Calculated properties

We ran DFT-PBEsol on Ta7W5 [#65] and found that its conventional cell volume is 400.4 Å³ and its number of atoms in the cell is 24.

We ran DFT (r2SCAN) on NiAl7 [C2/m] and found that its cell volume V (Z = 2) is 238.4 Å³ and its volume per atom is 14.90 Å³.

When Cs2Pb2I2Cl3Br [Amm2] is calculated with DFT (r2SCAN), the conventional cell volume is 806.8 Å³, the number of formula units Z is 2 and the volume per atom is 40.34 Å³.

When Co(H2PO2)Cl·H2O [#61] is calculated with r²SCAN+U+rVV10, the unit-cell volume (Z = 8) is 893.6 Å³ and the volume per atom is 11.17 Å³.

When HfTa2C3 [P-3m1] is calculated with MACE-MPA-0 (machine-learned potential), the volume of the unit cell is 162.7 Å³, the number of formula units Z is 2 and the volume per atom is 13.56 Å³.

When SnGeO4 [#113] is calculated with DFT-PBE, the unit-cell volume is 136.4 Å³ and the number of formula units Z is 2.

We ran SCAN on tongbaite (Cr3C2) and found that its volume of the unit cell (20 atoms) is 176.6 Å³ and its volume per atom is 8.830 Å³.

We ran DFT (r2SCAN) on SrLaZnRuO6 [P21] and found that its volume of the unit cell (Z = 2) is 247.8 Å³.

When CsInSn2Te6 [P-31m] is calculated with HSEsol, the cell volume is 415.7 Å³ and the number of formula units Z is 1.

When Mn3Pt [#194] is calculated with DFT (r2SCAN), the unit cell volume (8 atoms) is 116.4 Å³.

We ran MEAM (force field) on MnFe2Ni3 [Pmmm] and found that its unit-cell volume (6 atoms) is 69.40 Å³ and its volume per atom is 11.57 Å³.

We ran rVV10 on Bi2PTe3 [#8] and found that its volume of the unit cell (Z = 8) is 1597 Å³ and its volume per atom is 33.28 Å³.

When Hf9W4As [#194] is calculated with DFT (r2SCAN), the volume of the conventional unit cell is 566.4 Å³ and the number of formula units Z is 2.

When ScCu4In [F-43m] is calculated with DFT (r2SCAN), the conventional cell volume (Z = 4) is 345.1 Å³ and the volume per atom is 14.38 Å³.

We ran r²SCAN+D4 on SCl3 [#2] and found that its unit cell volume (Z = 2) is 217.8 Å³ and its volume per atom is 27.23 Å³.

We ran PBE+D3(BJ) on Bi2Sb2Se3Te3 [#8] and found that its unit cell volume (20 atoms) is 597.6 Å³.

We ran rVV10 on NaBe4As3 [#166] and found that its volume of the unit cell (hexagonal axes, Z = 3) is 393.2 Å³.

When Ni6Al7In2 [R3] is calculated with PET-OMAD-S (machine-learned potential), the conventional cell volume (hexagonal axes, 45 atoms) is 644.6 Å³.

We ran DFT (r2SCAN) on Sc2Mn3Ge [#40] and found that its unit cell volume (24 atoms) is 402.7 Å³ and its volume per atom is 16.78 Å³.

When Cu7S8 [#166] is calculated with DFT (r2SCAN), the volume of the conventional unit cell (hexagonal axes) is 761.4 Å³ and the number of atoms in the cell is 45.

When Y3ZrSb5 [P63/mcm] is calculated with r²SCAN+rVV10, the volume of the unit cell (18 atoms) is 465.3 Å³.

When MgBeSi2C3 [#194] is calculated with r²SCANh, the unit cell volume (14 atoms) is 134.4 Å³.

When frohbergite (FeTe2) is calculated with DFT (r2SCAN), the conventional cell volume is 127.1 Å³ and the number of atoms in the cell is 6.

When CO2 [#167] is calculated with rev-vdW-DF2, the unit cell volume (hexagonal axes, 72 atoms) is 1025 Å³.